DFT results

[r2SCAN+rVV10] Cl1 Cs2 H1 S1 (space group P4/nmm): Bader partial charge averaged over Cs sites = 0.83 e, Bader partial charge averaged over H sites = -0.11 e, Bader partial charge averaged over S sites = -0.71 e, Bader partial charge averaged over Cl sites = -0.84 e
[r2SCAN+rVV10] Ba2 Ga1 Sc1 Se5 (space group Cmc21): Bader partial charge averaged over Ba sites = 1.45 e, Bader partial charge averaged over Sc sites = 1.81 e, Bader partial charge averaged over Ga sites = 1.05 e, Bader partial charge averaged over Se sites = -1.15 e